- monoclinic TaVO₅ (P2₁/c), vanadium vacancy defect, site 4e at 0.15 0.74 0.56: r²SCAN with HSE06 band edges unpaired-spin count for q = +2 1, unpaired-spin count for q = +1 0.00, unpaired-spin count for q = 0 1, unpaired-spin count for q = -1 2, unpaired-spin count for q = -5 0.00
- hexagonal Zr₁₀Zn₃Bi₃ (P6̄2m): r²SCAN 6p-projected electron count per Bi site in the occupied bands 3.6, occupied Bi 6p band centre relative to E_F -3.59 eV
- CaNiSn2 (Cmcm), 119Sn Mössbauer spectrum: r²SCAN isomer shift (IS) at the Sn site relative to CaSnO₃ or SnO₂ 2.00 mm/s, nuclear quadrupole splitting of Sn -1.10 mm/s, V_zz(Sn) 13.0 ×10²¹ V/m², η of the EFG at Sn 0.41
- HfO2 (P42/nmc), interstitial Hf: r²SCAN with HSE06 band edges (remark: further charges may be stable) transition level ε(+1/0) measured from the VBM 4.68 eV, transition level ε(+1/0) measured down from the CBM 1.69 eV
- orthorhombic HfScRu (Pmmm): rMS-RPBEl near-Fermi-level density of states (DOS, window half-width ≈ 0.4 eV) 0.784 states/eV per atom
- 4H-SiC (P63mc), vanadium (V, which isn't a vacancy) on Si's site next to interstitial C: r²SCAN (remark: at or just beyond a band edge in HSE06) transition level ε(−1/−2) measured from the VBM 3.00 eV
- rhombohedral AgBiSe₂, bismuth-on-selenium antisite: r²SCAN with HSE06 band edges transition level ε(0/−1) measured from the VBM 0.00 eV, transition level ε(0/−1) measured down from the CBM 0.72 eV
- K2U(BO3)2 (R-3m): r²SCAN+U electron DOS mass m_de 1.5 m_e, effective density of states at the conduction band edge at 300 K 4.4e+19 cm^-3, CB1–CB2 separation within the CBM spin channel 0.47 eV, exchange splitting between the conduction band minima of the two spin channels 0.87 eV, effective mass of a hole (m*_h) 9.6 m_e, hole DOS effective mass 5.7 m_e
- FeCrV4O12 (C2): r²SCAN+U minimum vanadium–oxygen bond distance d_min 1.67 angstrom, minimum chromium–oxygen bond distance d_min 1.94 angstrom, minimum iron–oxygen bond distance d_min 2.00 angstrom
- monoclinic RbCr₅Te₈ (C2/m): r²SCAN+rVV10 4p-projected electron count per Rb site in the occupied bands 6.0, occupied Rb 4p band centre relative to E_F -12.18 eV, 3d-projected electron count per Cr site in the occupied bands 4.9, occupied Cr 3d band centre relative to E_F -2.38 eV, 5s-projected electron count per Te site in the occupied bands 1.8, occupied Te 5s band centre relative to E_F -11.35 eV
- amorphous Si₃₁B₇.₇O₃₆.₈N₂₄.₅: r²SCAN+rVV10 (remark: a learned potential made the glass) ion-clamped dielectric constant 2.87, zero-frequency dielectric constant 5.73
- tetragonal DyAgSe₂(001) surface (I4₁md): r²SCAN (remark: perhaps lowered by a distortion) surface energy σ 0.39 J m⁻²